monoclinic Bi3Te2Se2 (space group No. 12) | r²SCAN+rVV10 | shear modulus 10 GPa | tensile modulus 26 GPa
hexagonal EuYbSi4N7 (space group No. 186) | DFT-r2SCAN | largest magnetic moment from the spin density integrated over an atomic sphere 6.72 Bohr magnetons | average spin splitting within 1 eV below the valence band maximum 0.004 eV | average spin splitting in the lowest 1 eV of unoccupied states 0.001 eV
orthorhombic intermetallic CrRu (space group No. 65) | DFT-r2SCAN (remark: metallic, and in good metals electrons carry most of the heat) | bulk modulus divided by modulus of rigidity 2.09 | longitudinal acoustic velocity 5.83 km s⁻¹ | transverse wave speed c_T 3.15 km s⁻¹ | average speed of sound 3.52 km s⁻¹ | Debye characteristic temperature 445 K | amorphous limit of the lattice thermal conductivity 1.2 W m⁻¹ K⁻¹
tetragonal silver gold antimonide (Ag9Au2Sb) (space group No. 123) | DFT-r2SCAN | formation enthalpy -0.02 eV/atom
Ni2Ge (space group Pnma), at 600 K | DFT-r2SCAN (remark: metallic, and in good metals electrons carry most of the heat; by r2SCAN, their part is 33 W/(m K) at 300 K; the lattice part leaves out scattering by electrons, so may be too high) | phonon thermal conductivity in the a direction inside one 100 nm grain 1.1 W m⁻¹ K⁻¹ | lattice thermal conductivity along the b axis within a single 100 nm grain 1.5 W m⁻¹ K⁻¹ | intragrain lattice thermal conductivity along c for a grain size of 100 nm 1.4 W m⁻¹ K⁻¹
triclinic C12H18O2 (space group No. 2) | DFT-HSE06 | calculated minimum vertical gap between the valence and conduction bands 4.80 eV | calculated band-gap energy (incl. SOC) 4.77 eV
triclinic C28H30O2S2 (space group No. 2) | rVV10 | calculated minimum direct band gap 0.743 eV
TiNbGa2As2 (space group P4mm), on the lattice of TiNbSi2As2 | DFT-r2SCAN (remark: without LO-TO splitting) | highest optical phonon frequency at Γ 303 cm⁻¹
monoclinic bismuth selenide (BiSe2) (space group No. 12), N substituting for Se, site 4i at 0.42 0 0.04, in the growth that favours it most | r²SCAN+rVV10 with HSE06 band edges | formation energy with the Fermi level at midgap 3.65 eV
trigonal RbRuAsO6 (space group No. 149) | r²SCAN shifted to the HSE06 gap | calculated absorption onset relative to the band gap 0.01 eV | direct absorption onset at α = 10 μm⁻¹ 1.86 eV | direct contribution to the absorption coefficient at 589 nm 17 per μm | ideal solar cell efficiency for a 0.5 μm thick absorber with direct absorption only 24.4 %
monoclinic barium chromium nitride (BaCrN3) (space group No. 11) | DFT-r2SCAN | Ba 5d partial density of states at the Fermi level per eV per Ba atom 0.027 | Cr 3d partial density of states at the Fermi level per eV per Cr atom 0.24 | N 2p partial density of states at the Fermi level per eV per N atom 0.087
monoclinic BaGa2Ge2O8 (space group No. 14), Ga-on-Ge antisite defect, site 4e at 0.06 0.08 0.74 | r²SCAN with HSE06 band edges (remark: further charges may be stable) | emission linewidth at 300 K for electron capture by the 0 charge state 0.68 eV